Ra2CaWO6 (Fm-3m), temperature: 900, bands: hse06, carriers: electrons, doping: 19 by AMSET without the carriers' screening of phonons (r2SCAN's bands fitted to HSE06's, with spin-orbit coupling) -> Seebeck coefficient calculated with AMSET at 900 K and an electron concentration of 10¹⁹ cm⁻³ -500 μV K⁻¹, AMSET-calculated power factor (PF) at 900 K, maximised over electron concentration 5.0 μW/(cm K²), peak n-type thermoelectric power factor S²σ at 900 K along the most favorable axis, from AMSET 5.0 μW/(cm K²), thermoelectric power factor (PF) anisotropy ratio, best/worst axis, with electron doping optimised for the best axis (AMSET, T = 900 K) 1.0, ZT at optimal n-type doping (T = 900 K, assumed κ_L) 0.37
Cd2Ge2As3P (C2) by AMSET without the carriers' screening of phonons (r2SCAN's bands fitted to HSE06's, with spin-orbit coupling) -> Seebeck coefficient calculated with AMSET at 900 K and an electron concentration of 10¹⁹ cm⁻³ -133 μV K⁻¹, 1/τ_POP (electrons, pure crystal, 900 K) 18.0 per ps